DFT results

Q: What does HSE06 give for DyIr3B2 in P6/mmm?
A: The Seebeck coefficient S of the undoped material at 300 K is -6 μV K⁻¹, the Seebeck coefficient S of the undoped material at 600 K is -12 μV K⁻¹ and the Seebeck coefficient S of the undoped material at 900 K is -17 μV K⁻¹.

Q: What does HSE06 with spin–orbit coupling give for CdZnTeSe in No. 24?
A: The Seebeck coefficient S of the undoped material at 900 K is -527 μV K⁻¹.

Q: What does HSE06 with spin–orbit coupling give for Cd₄TeS₃ in No. 160?
A: The intrinsic Seebeck coefficient along the a axis at 300 K is -74 μV K⁻¹, the intrinsic Seebeck coefficient along the a axis at 600 K is -46 μV K⁻¹, the intrinsic Seebeck coefficient along the a axis at 900 K is -43 μV K⁻¹, the intrinsic Seebeck coefficient along the c axis at 300 K is -725 μV K⁻¹, the intrinsic Seebeck coefficient along the c axis at 600 K is -436 μV K⁻¹ and the intrinsic Seebeck coefficient along the c axis at 900 K is -344 μV K⁻¹.

Q: What does r²SCAN with spin–orbit coupling give for Ca₂Sb in No. 139 (remark: The undoped crystal's own electrons and holes change the coefficient by 10 μV/K or more up to 10²⁰ per cm³ at 300 K, up to 10²¹ at 600 K and up to 10²¹ at 900 K, and the second set's often at heavier doping and lower temperature too. Those values, of which some even have their sign reversed, hang on the gap, and on giving electrons and holes the same relaxation time. r2SCAN usually makes a gap too narrow. HSE06 gives these bands a gap of 0.43 eV)?
A: The Seebeck coefficient S of the undoped material at 300 K is -61 μV K⁻¹, the Seebeck coefficient S of the undoped material at 600 K is -73 μV K⁻¹ and the Seebeck coefficient S of the undoped material at 900 K is -84 μV K⁻¹.

Task: estimate the r²SCAN with spin–orbit coupling result for BaRh₂Ge₂ in No. 139 (remark: The undoped crystal's own electrons and holes change the coefficient by 10 μV/K or more up to 10²¹ per cm³ at 300 K, up to 10²¹ at 600 K and up to 10²¹ at 900 K, and the second set's often at heavier doping and lower temperature too. Those values, of which some even have their sign reversed, hang on the overlap, and on giving electrons and holes the same relaxation time. HSE06 gives these bands no gap).
Answer: intrinsic Seebeck coefficient along the a axis at 300 K -6 μV K⁻¹, intrinsic Seebeck coefficient along the a axis at 600 K -12 μV K⁻¹, intrinsic Seebeck coefficient along the a axis at 900 K -17 μV K⁻¹, intrinsic Seebeck coefficient along the c axis at 300 K 3 μV K⁻¹, intrinsic Seebeck coefficient along the c axis at 600 K 6 μV K⁻¹ and intrinsic Seebeck coefficient along the c axis at 900 K 8 μV K⁻¹

Task: estimate the r²SCAN with spin–orbit coupling result for SC16 gallium arsenide in No. 205 (remark: The undoped crystal's own electrons and holes change the coefficient by 10 μV/K or more up to 10¹⁹ per cm³ at 300 K, up to 10¹⁹ at 600 K and up to 10²⁰ at 900 K, and the second set's often at heavier doping and lower temperature too. Those values, of which some even have their sign reversed, hang on the gap, and on giving electrons and holes the same relaxation time. r2SCAN can close a real gap).
Answer: Seebeck coefficient S of the undoped material at 300 K -73 μV K⁻¹, Seebeck coefficient S of the undoped material at 600 K -73 μV K⁻¹ and Seebeck coefficient S of the undoped material at 900 K -99 μV K⁻¹

Task: estimate the r²SCAN with spin–orbit coupling result for platinum disulfide in No. 166 (remark: The undoped crystal's own electrons and holes change the coefficient by 10 μV/K or more up to 10¹⁸ per cm³ at 900 K, and the second set's often at heavier doping and lower temperature too. Those values hang on the gap, and on giving electrons and holes the same relaxation time. r2SCAN usually makes a gap too narrow. HSE06 gives these bands a gap of 1.77 eV).
Answer: intrinsic Seebeck coefficient along the a axis at 600 K -405 μV K⁻¹, intrinsic Seebeck coefficient along the a axis at 900 K -284 μV K⁻¹, intrinsic Seebeck coefficient along the c axis at 600 K -736 μV K⁻¹ and intrinsic Seebeck coefficient along the c axis at 900 K -561 μV K⁻¹

Q: What does r²SCAN with spin–orbit coupling give for Ba₂ZnBiAs in No. 11 (remark: The undoped crystal's own electrons and holes change the coefficient by 10 μV/K or more up to 10¹⁸ per cm³ at 600 K and up to 10¹⁹ at 900 K, and the second set's often at heavier doping and lower temperature too. Those values hang on the gap, and on giving electrons and holes the same relaxation time. r2SCAN usually makes a gap too narrow. HSE06 gives these bands a gap of 0.57 eV)?
A: The Seebeck coefficient along the most conductive principal axis at 300 K without doping is 406 μV K⁻¹, the Seebeck coefficient along the most conductive principal axis at 600 K without doping is 214 μV K⁻¹, the Seebeck coefficient along the most conductive principal axis at 900 K without doping is 138 μV K⁻¹, the Seebeck coefficient S of the undoped material at 600 K along the axis of second-highest conductivity is -48 μV K⁻¹ and the Seebeck coefficient S of the undoped material at 900 K along the axis of second-highest conductivity is -22 μV K⁻¹.